Calculated properties

## Mg2Ga2Te2S3 [P-3m1]
r²SCAN+rVV10 results
mean Bader atomic volume of magnesium: 6.0 Å3
mean Bader atomic volume of gallium: 15.5 Å3
mean Bader atomic volume of tellurium: 38.9 Å3
mean Bader atomic volume of sulfur: 31.4 Å3

## CuGa2Se4 [P-42m]
r2SCAN results
mean Bader atomic volume of copper: 15.0 Å3
mean Bader atomic volume of gallium: 14.4 Å3
mean Bader atomic volume of selenium: 30.0 Å3

## PdPtAg14 [Amm2]
r2SCAN results
mean Bader atomic volume of palladium: 17.0 Å3
mean Bader atomic volume of platinum: 19.6 Å3
mean Bader atomic volume of silver: 16.8 Å3

## Y11Ir5O28 [P1]
r2SCAN results
mean Bader atomic volume of yttrium: 12.3 Å3
mean Bader atomic volume of iridium: 12.2 Å3
mean Bader atomic volume of oxygen: 13.0 Å3

## RuPt2Sn4 [R-3m]
r2SCAN results
mean Bader atomic volume of ruthenium: 19.3 Å3
mean Bader atomic volume of platinum: 23.7 Å3
mean Bader atomic volume of tin: 19.9 Å3

## scheelite-type RbRuO4
r2SCAN results
mean Bader atomic volume of rubidium: 25.9 Å3
mean Bader atomic volume of ruthenium: 11.7 Å3
mean Bader atomic volume of oxygen: 18.5 Å3

## Nb5Ga2Sb [I4/mcm]
r2SCAN results
mean Bader atomic volume of niobium: 16.8 Å3
mean Bader atomic volume of gallium: 16.7 Å3
mean Bader atomic volume of antimony: 23.9 Å3

## MnSnI4 [C2/m]
r²SCAN+U+rVV10 results
mean Bader atomic volume of manganese: 14.1 Å3
mean Bader atomic volume of tin: 24.7 Å3
mean Bader atomic volume of iodine: 46.4 Å3

## ZnBeTe2 [Pmc2_1]
r²SCAN+rVV10 results
mean Bader atomic volume of zinc: 16.4 Å3
mean Bader atomic volume of beryllium: 3.1 Å3
mean Bader atomic volume of tellurium: 40.6 Å3

## Y2Pd4Au3 [C2/m]
r2SCAN results
mean Bader atomic volume of yttrium: 13.9 Å3
mean Bader atomic volume of palladium: 18.9 Å3
mean Bader atomic volume of gold: 21.1 Å3

## Na(N2H4)2(BH4) [Cc]
r2SCAN results
mean Bader atomic volume of sodium: 9.2 Å3
mean Bader atomic volume of boron: 4.0 Å3
mean Bader atomic volume of nitrogen: 15.2 Å3
mean Bader atomic volume of hydrogen: 6.3 Å3

## MoF4 [P1]
r²SCAN+U+rVV10 results
mean Bader atomic volume of molybdenum: 10.5 Å3
mean Bader atomic volume of fluorine: 12.8 Å3

## Sc3PoI7 [P3m1]
r²SCAN+rVV10 results
mean Bader atomic volume of scandium: 11.6 Å3
mean Bader atomic volume of polonium: 46.4 Å3
mean Bader atomic volume of iodine: 45.8 Å3

## LaNiSi3 [I4mm]
r2SCAN results
mean Bader atomic volume of lanthanum: 19.9 Å3
mean Bader atomic volume of nickel: 14.8 Å3
mean Bader atomic volume of silicon: 16.7 Å3

## ordered CaNiGe0.5Si0.5 [P4mm]
r2SCAN results
mean Bader atomic volume of calcium: 14.8 Å3
mean Bader atomic volume of nickel: 14.8 Å3
mean Bader atomic volume of germanium: 27.4 Å3
mean Bader atomic volume of silicon: 25.7 Å3

## Cs3UCl8 [P6_3mc]
r²SCAN+U results
mean Bader atomic volume of cesium: 39.4 Å3
mean Bader atomic volume of uranium: 17.4 Å3
mean Bader atomic volume of chlorine: 33.6 Å3

## Nb6MoRu5 [Immm]
r2SCAN results
mean Bader atomic volume of niobium: 13.5 Å3
mean Bader atomic volume of molybdenum: 17.1 Å3
mean Bader atomic volume of ruthenium: 18.5 Å3

## C18H24N2O4Pd [P-1]
r²SCAN+rVV10 results
mean Bader atomic volume of nitrogen: 12.3 Å3
mean Bader atomic volume of hydrogen: 6.1 Å3
mean Bader atomic volume of palladium: 15.5 Å3
mean Bader atomic volume of carbon: 9.7 Å3
mean Bader atomic volume of oxygen: 16.0 Å3

## Sr4Fe4O11 [Pnnm]
r²SCAN+U results
mean Bader atomic volume of strontium: 15.7 Å3
mean Bader atomic volume of iron: 7.9 Å3
mean Bader atomic volume of oxygen: 12.6 Å3

## CsBa2Ta3O10 [P4/mmm]
r2SCAN results
mean Bader atomic volume of cesium: 34.9 Å3
mean Bader atomic volume of barium: 20.8 Å3
mean Bader atomic volume of tantalum: 9.6 Å3
mean Bader atomic volume of oxygen: 14.4 Å3

## YbCdSn [P-62m]
r2SCAN results
mean Bader atomic volume of ytterbium: 18.8 Å3
mean Bader atomic volume of cadmium: 24.5 Å3
mean Bader atomic volume of tin: 33.8 Å3

## Sn5S2Br6 [C2/m]
r²SCAN+rVV10 results
mean Bader atomic volume of tin: 24.0 Å3
mean Bader atomic volume of sulfur: 25.3 Å3
mean Bader atomic volume of bromine: 35.7 Å3

## Y4Pd12In [Im-3m]
r2SCAN results
mean Bader atomic volume of yttrium: 14.4 Å3
mean Bader atomic volume of palladium: 19.4 Å3
mean Bader atomic volume of indium: 16.1 Å3

## SrSnBi [Cm]
r²SCAN+rVV10 results
mean Bader atomic volume of strontium: 21.4 Å3
mean Bader atomic volume of tin: 36.9 Å3
mean Bader atomic volume of bismuth: 42.1 Å3